Computed values

tetragonal Li₂AgVS₄ [P4̄2m, #111] by r²SCAN => density 2.40 g/cc, formation energy with respect to competing phases -10 meV per atom, cohesive energy of the solid 3.82 eV/atom
orthorhombic Na₂(OH)I [Cmcm, #63] by GGA-PBE => density 1.96 g/cc, formation energy with respect to competing phases 26 meV per atom, cohesive energy of the solid 3.05 eV/atom
CsIO2F2 [Pca21] by r²SCAN+rVV10 => density 4.61 g/cc, formation energy with respect to competing phases -15 meV per atom, cohesive energy of the solid 3.22 eV/atom
Sc2Pt2Al [P4/mbm] by r²SCAN => density 9.23 g/cc, formation energy with respect to competing phases 148 meV per atom, cohesive energy of the solid 5.72 eV/atom, DOS at EF 0.79 per eV per atom
trigonal BaB₂S₂O₁₀ [P3₂21, #154] by r²SCAN => density 3.18 g/cc, formation energy with respect to competing phases 38 meV per atom, cohesive energy of the solid 5.38 eV/atom
Ag6HgO8 [Fm-3m] by r²SCAN => density 6.62 g/cc, formation energy with respect to competing phases 42 meV per atom, cohesive energy of the solid 2.83 eV/atom, DOS at EF 0.53 per eV per atom
rhombohedral Fe₃GaN [R3̄m, #166] by r²SCAN => density 7.49 g/cc, cohesive energy of the solid 4.41 eV/atom, DOS at EF 0.186 per eV per atom
tetragonal LiPt₂Be [P4/mmm, #123] by r²SCAN => density 14.34 g/cc, formation energy with respect to competing phases 34 meV per atom, cohesive energy of the solid 4.89 eV/atom, DOS at EF 0.23 per eV per atom
KHfIO6 [P312] by r²SCAN => density 5.01 g/cc, cohesive energy of the solid 4.60 eV/atom
trigonal MgCdZn₂O₄ [P3m1, #156], 2 + 2 superlattice by GGA-PBEsol => density 5.345 g/cc, average distance from each atom to its closest neighbor 1.991 Å, unit-cell parameter a 3.316 Å, c lattice constant 21.63 Å, average nearest-neighbor distance around Cd (CN = 4) 2.163 Å, average nearest-neighbor distance around Mg (CN = 4) 1.988 Å
Ca6Ir2Ge [I4/mcm] by r²SCAN => density 4.78 g/cc, cohesive energy of the solid 3.81 eV/atom, DOS at EF 0.46 per eV per atom
monoclinic Rb₂CuBeBr₆ [P2₁/m, #11] by r²SCAN+rVV10 => density 3.91 g/cc, formation energy with respect to competing phases 28 meV per atom, cohesive energy of the solid 3.14 eV/atom
cubic Rb₄Ga₄Sn₁₉ [P4̄3n, #218] by r²SCAN+rVV10 => density 5.51 g/cc, formation energy with respect to competing phases -19 meV per atom, cohesive energy of the solid 3.25 eV/atom
TlCu2Br3 [Cc] by r²SCAN+rVV10 => density 6.07 g/cc, cohesive energy of the solid 3.00 eV/atom
trigonal RuAl [P3m1, #156] by GGA-PBEsol => density 7.518 g/cc, average distance from each atom to its closest neighbor 2.570 Å, unit-cell parameter a 2.783 Å, c lattice constant 8.437 Å, avg. NN distance at the Ru site (12 neighbors) 2.688 Å; vs observed: RuAl (CsCl type (B2), Pm-3m): density 7.87 g/cm³ (theoretical density)
monoclinic Ta₃ReS₆ [Pm, #6] by r²SCAN => density 8.80 g/cc, formation energy with respect to competing phases 116 meV per atom, cohesive energy of the solid 5.91 eV/atom, DOS at EF 0.29 per eV per atom
hexagonal Ba₂CrOsO₆ [P6₃/mmc, #194] by r²SCAN+U => density 7.73 g/cc, formation energy with respect to competing phases 37 meV per atom
hexagonal MgCr₂Te₃ [P6₃/mmc, #194] by r²SCAN => density 5.76 g/cc, formation energy with respect to competing phases 75 meV per atom, cohesive energy of the solid 3.13 eV/atom, DOS at EF 0.28 per eV per atom
trigonal CuAlS₂ [P3m1, #156] by r²SCAN => density 3.91 g/cc, formation energy with respect to competing phases 138 meV per atom, cohesive energy of the solid 4.18 eV/atom; vs observed: CuAlS2 (chalcopyrite, I-42d): density 3.47 g/cm³
trigonal Cs₂NaIrF₆ [P3̄m1, #164] by r²SCAN+rVV10 => density 5.41 g/cc, formation energy with respect to competing phases 58 meV per atom, cohesive energy of the solid 4.09 eV/atom
cubic NaPtIn₂ [Fm3̄m, #225] by GGA-PBE => density 9.31 g/cc, formation energy with respect to competing phases 45 meV per atom, cohesive energy of the solid 3.12 eV/atom, DOS at EF 0.27 per eV per atom
monoclinic Mn₂ZnAs₂ [Cm, #8] by r²SCAN => density 5.69 g/cc, formation energy with respect to competing phases 23 meV per atom, cohesive energy of the solid 3.07 eV/atom
orthorhombic NaAlSi₅ [Cmc2₁, #36] by r²SCAN+D3 => density 2.27 g/cc, formation energy with respect to competing phases 62 meV per atom
rhombohedral PbNi₃O₆ [R3, #146] by r²SCAN+U => density 7.68 g/cc, formation energy with respect to competing phases 70 meV per atom
hexagonal YAuSi [P6̄m2, #187] by r²SCAN => density 8.36 g/cc, formation energy with respect to competing phases 8 meV per atom, cohesive energy of the solid 4.98 eV/atom, DOS at EF 0.48 per eV per atom
SiBN2 [P21/c] by r²SCAN => density 2.53 g/cc, formation energy with respect to competing phases 132 meV per atom, cohesive energy of the solid 6.23 eV/atom
triclinic Na₂Mn₂As₂O₇(AsO₄) [P1, #1] by r²SCAN+U => density 3.75 g/cc, formation energy with respect to competing phases 28 meV per atom
orthorhombic InVF₆ [Imma, #74] by r²SCAN+U => density 2.99 g/cc, formation energy with respect to competing phases 24 meV per atom
tetragonal Li₂CuUO₄ [I4/mmm, #139] by r²SCAN+U => density 7.33 g/cc, formation energy with respect to competing phases 117 meV per atom
tetragonal MnV₂F₆ [P4₂/mnm, #136] by GGA-PBE => density 3.85 g/cc, formation energy with respect to competing phases 144 meV per atom, cohesive energy of the solid 4.82 eV/atom
orthorhombic Ni₃Si₇P₁₀ [C222, #21] by r²SCAN => density 3.28 g/cc, formation energy with respect to competing phases 28 meV per atom, cohesive energy of the solid 4.31 eV/atom, DOS at EF 0.10 per eV per atom
Eu6Sn2NCl [Fm-3m] by r²SCAN => density 6.92 g/cc, cohesive energy of the solid 3.71 eV/atom, DOS at EF 0.25 per eV per atom